Simulation summary

r²SCAN predicts that the HfVO<sub>4</sub>(001) surface (P2<sub>1</sub>/c) (14.6 Å thin film) has a surface electron affinity of 4.75 eV.
PBEsol predicts that the (010) surface of SrI2 (Pbca) (7.6 Å film) has a surface electron affinity of 2.85 eV.
Measurements on BaTe (cubic, Fm-3m) find a surface electron affinity of 1.43 eV (298 K). HSE06 predicts that the rock salt barium telluride(110) surface (Fm-3m) (BaTe termination above BaTe, from the bulk band edges) has a surface electron affinity of 2.52 eV.
Measurements on AgCl (Fm-3m) find a surface electron affinity of 3 eV. r²SCAN predicts that the rock salt silver chloride(100) surface (AgCl termination above AgCl, from the bulk band edges) has a surface electron affinity of 4.22 eV.
HISS+SOC gives the Ca<sub>2</sub>PtO<sub>4</sub>(100) surface (Pbam) (14.3 Å thin film) a surface electron affinity of 3.62 eV.
HSE06 predicts that the (10-12) surface of SrCaVF6 (P-31c) (ending in 2 F over F, from the bulk band edges) has a surface electron affinity of 1.10 eV.
TM predicts that the zinc peroxide(001) surface (Pa-3) (4.9 Å thin film) has a surface electron affinity of 3.13 eV.
HISS+SOC gives a neutral silicon-site vacancy (V<sub>Si</sub>) (site 2 of 3) in a sheet of silicon arsenide (cell size N<sub>atoms</sub> = 36) an electron affinity of 4.71 eV.
HSE06 gives the SrAs<sub>2</sub>O<sub>6</sub>(10-10) surface (P6<sub>3</sub>/mcm) (2 O termination above As, from the bulk band edges) a surface electron affinity of 4.39 eV.
r²SCAN gives elpasolite Cs₂NaBiF₆ (100) (terminated by a half-occupied layer of Cs₂F₂ over NaBiF₄, from the bulk band edges) a surface electron affinity of -0.17 eV.
r²SCAN gives the LiCa<sub>2</sub>C<sub>3</sub>H(110) surface (P4/mbm) (half a layer of Li<sub>2</sub>H<sub>2</sub> termination above Ca, from the bulk band edges) a surface electron affinity of 0.30 eV.
HSE06 gives the monoclinic indium vanadate(001) surface (C2/m) (O termination above V, from the bulk band edges) a surface electron affinity of 4.72 eV.